Calculated properties

Ru$_2$FeV in Fm-3m / PET-OMat-S (machine-learned potential) / unit-cell volume (Z = 4) 215.0 Å³